Calculated properties

Within r2SCAN+rVV10, Bi$_2$AsSe [P2/c] is found to have an energy of formation of -0.10 eV/atom. Within r2SCAN+U, Fe$_2$Cs$_3$F$_9$ [P6$_3$/mmc] is found to have a calculated least direct gap of 3.97 eV. BiBaKO$_4$ [I4mm] was studied in DFT-r2SCAN, where its hole mass (in the ab plane) equals 5.5 m_e and its hole mass (along c) equals 2.7 m_e. Within DFT-r2SCAN, Zn$_3$Pt$_4$ScLa$_2$ [P$\bar{4}$m2] is found to have an interband ε2 (0.5 eV) of 85, an interband ε2 (0.75 eV) of 54, an interband ε2 (1 eV) of 39, an interband ε2 (1.25 eV) of 32, an interband ε2 (1.5 eV) of 20 and an interband ε2 (2 eV) of 13. CaOCl [C2/m] was studied in r2SCAN+D3(BJ), where its lowest optical phonon at the zone centre (negative if imaginary) equals 98.78 cm⁻¹. Within r2SCAN+rVV10, Sr$_2$SiSe$_2$S$_2$ [P2$_1$/m] (at 300 kelvin) is found to have a lattice thermal conductivity of 0.91 W/(m K), an isotopically pure lattice thermal conductivity of 0.92 W/(m K), a lattice thermal conductivity in 100 nm grains of 0.75 W/(m K), a lattice thermal diffusivity of 0.62 mm²/s, an isochoric heat capacity of 1.47 MJ/(m³ K) and a heat capacity weighted anharmonic linewidth percent of frequency of 4.2. FeMnMgO$_4$ [P4$_1$22] was studied in DFT-HSE06, where its calculated least direct gap equals 2.34 eV. Within DFT-HSE06, MnZnGe$_2$O$_6$ [C2/c] is found to have a calculated least direct gap of 2.71 eV. GaNiSi [P4/nmm] was studied in DFT-r2SCAN, where its absorption of a small sphere in water (400 to 700 nm) equals 15 μm²/μm³ and its absorption of a small sphere in water (700 to 1350 nm) equals 6.4 μm²/μm³. Zn$_3$CaSe$_4$ [I$\bar{4}$2m] was studied in DFT-HSE06, where its net moment equals 0.00 μB/atom. CdNa$_8$Sb$_2$O$_{10}$ [P$\bar{1}$] was studied in DFT-r2SCAN, where its bulk modulus equals 83 GPa. Within r2SCAN+rVV10, Te$_4$O$_9$ [R$\bar{3}$] is found to have a lattice thermal conductivity in r2SCAN with dispersion forces at 300 K in the best direction of 3.6 W/(m K). Within PET-MAD-S 1.6 (machine-learned potential), Pb$_5$SnS$_2$Se$_4$ [C2/m] is found to have a bulk modulus of 50 GPa. Interstitial Cu diffusion in copper germanium sulfide [Imm2] (path: the easiest that leads in all three directions) was studied in r2SCAN on a learned potential's paths, where its migration barrier in all three directions equals 0.32 eV. Within DFT-r2SCAN, Ru$_3$MnSc$_4$ [I4/mmm] is found to have a log moment slope with log volume of 0.70 and a hydrostatic bulk modulus of 126 GPa. Within DFT-PBEsol, RuNb$_5$ [P4/mmm] (uniaxial [100] strain of +1.6%) is found to have a density of states within about 0.2 eV of the Fermi level of 0.771 states/eV per atom, an energy relative to the unstrained cell of 2.614 meV/atom and a uniaxial stress, positive in tension of 2.906 GPa. VRb$_3$Br$_7$ [Cm] was studied in r2SCAN+U+rVV10 shifted to the HSE06 gap, where its refractive index at 589 nm (at 33° from a) equals 1.25, its refractive index at 589 nm (along b) equals 1.76 and its refractive index at 589 nm (at 15° from c) equals 1.77. SnMn$_2$MgO$_6$ [R3] was studied in r2SCAN+U and HSE06, where its electronic permittivity equals 5.94, its ionic permittivity equals 8.31, its refractive index equals 2.44, its birefringence equals 0.110, its reflectance below the gap equals 0.175 and its electronic polarisability equals 16.1 Å³ per formula unit. Ag$_2$BaSiSe$_2$S$_2$ [C2] was studied in r2SCAN+rVV10 and r2SCAN, where its largest shear thickness coupling k2 equals 1.5 %, its largest clamped film e31f equals 0.25 C/m² and its largest harvesting figure equals 0.58 GPa. Within r2SCAN+rVV10, NpTlCl$_5$ [C2/c] is found to have an electron density of states mass of 13 m_e, an effective density of conduction states at 300 K of 1.2e+21 per cm³, a distance to the next conduction band of its spin of 0.06 eV, a hole mass of 6.2 m_e, a hole density of states mass of 5.1 m_e and an effective density of valence states at 300 K of 2.9e+20 per cm³. TiCaGeO$_5$ [C2/c] was studied in DFT-r2SCAN, where its electron density of states mass equals 1.3 m_e, its effective density of conduction states at 300 K equals 3.7e+19 per cm³, its distance to the next conduction band equals 0.22 eV, its hole mass equals 3.0 m_e, its hole density of states mass equals 6.3 m_e and its effective density of valence states at 300 K equals 3.9e+20 per cm³. Rh$_2$MgSc$_3$ [P4/mmm] was studied in r2SCAN with the coupling to phonons, where its Sommerfeld coefficient γ in r2SCAN, with any correction for spin-orbit coupling equals 8.20 mJ/(mol K²). VMn$_6$O$_{12}$ [R$\bar{3}$] was studied in r2SCAN+U, where its electrons per atom (filled shells, Mn 3d) equals 4.9, its band centre from the Fermi level (filled shells, Mn 3d) equals -3.91 eV, its electrons per atom (filled shells, V 3d) equals 2.8, its band centre from the Fermi level (filled shells, V 3d) equals -4.47 eV, its electrons per atom (filled shells, O 2p) equals 5.0 and its band centre from the Fermi level (filled shells, O 2p) equals -3.78 eV. LiSrP [P4/nmm] was studied in RPA@r2SCAN, where its energy of formation equals -1.14 eV/atom.